Calculated properties

According to r²SCAN, orthorhombic N4 Nb1 Zr3 (Cmmm) has a unit cell volume of 187.4 Å³ and a number of atoms in the cell of 16.